Computed values

We ran SevenNet-0 (machine-learned potential) on orthorhombic Pt3Cu4Al5 in Cmm2, #35 (remark: doubtful: it relaxed to a cell whose proportions differ from the given one's by over 8%) and found that its volume of the conventional unit cell (24 atoms) is 345.4 Å³. We ran PBEsol on tetragonal ScBN2 in P4/mmm, #123 and found that its volume of the conventional unit cell is 36.49 Å³, its number of atoms in the cell is 4 and its volume per atom is 9.123 Å³.